We ran r2SCAN on CaRhIrGe<sub>2</sub> in I-4m2, No. 119 and found that its absorptive part ε<sub>2</sub> of the interband dielectric function averaged from 800 to 2500 nm is 19.

When TmFe2Si2 in I4/mmm is calculated with r2SCAN, the absorptive part ε<sub>2</sub> of the interband dielectric function averaged from 800 to 2500 nm is 27.

We ran r2SCAN on Ni2Ge3 in Pnma and found that its absorptive part ε<sub>2</sub> of the interband dielectric function averaged from 800 to 2500 nm is 45.

We ran r2SCAN on Zr<sub>4</sub>Co<sub>3</sub>Ga<sub>16</sub> in P4/mmm, No. 123 and found that its absorptive part ε<sub>2</sub> of the interband dielectric function averaged from 800 to 2500 nm is 37.

When ScSbSe in P4/nmm is calculated with r2SCAN, the absorptive part ε<sub>2</sub> of the interband dielectric function averaged from 800 to 2500 nm is 8.0.

We ran r2SCAN on Pd<sub>6</sub>SiAs<sub>2</sub> in P-62m, No. 189 and found that its absorptive part ε<sub>2</sub> of the interband dielectric function averaged from 800 to 2500 nm is 32.

We ran r2SCAN on Sc<sub>4</sub>Ru<sub>5</sub>In in P4/mmm, No. 123 and found that its absorptive part ε<sub>2</sub> of the interband dielectric function averaged from 800 to 2500 nm is 22.

We ran r2SCAN on fcc copper and found that its absorptive part ε<sub>2</sub> of the interband dielectric function averaged from 800 to 2500 nm is 0.01.

When CaMgCu2Ge2 in P-3m1 is calculated with r2SCAN, the absorptive part ε<sub>2</sub> of the interband dielectric function averaged from 800 to 2500 nm is 20.

We ran r2SCAN on Pa<sub>3</sub>Pd<sub>2</sub>Si<sub>4</sub> in C2/m, No. 12 and found that its absorptive part ε<sub>2</sub> of the interband dielectric function averaged from 800 to 2500 nm is 36.

We ran r2SCAN on ThCo<sub>2</sub>Si<sub>2</sub> in I4/mmm, No. 139 and found that its absorptive part ε<sub>2</sub> of the interband dielectric function averaged from 800 to 2500 nm is 18.

We ran r2SCAN on ZrNiIn<sub>5</sub> in P4/mmm, No. 123 and found that its absorptive part ε<sub>2</sub> of the interband dielectric function averaged from 800 to 2500 nm is 34.

We ran r2SCAN on Zr<sub>2</sub>Pt<sub>9</sub>Ge in P4/mmm, No. 123 and found that its absorptive part ε<sub>2</sub> of the interband dielectric function averaged from 800 to 2500 nm is 27.

We ran r2SCAN on Sr<sub>2</sub>Pt in Fm-3m, No. 225 and found that its absorptive part ε<sub>2</sub> of the interband dielectric function averaged from 800 to 2500 nm is 27.

We ran r2SCAN on Ir<sub>2</sub>HfAl in P4/mmm, No. 123 and found that its absorptive part ε<sub>2</sub> of the interband dielectric function averaged from 800 to 2500 nm is 9.0.

We ran r2SCAN on Sc<sub>3</sub>CoGa<sub>3</sub>Si<sub>2</sub> in P-62m, No. 189 and found that its absorptive part ε<sub>2</sub> of the interband dielectric function averaged from 800 to 2500 nm is 17.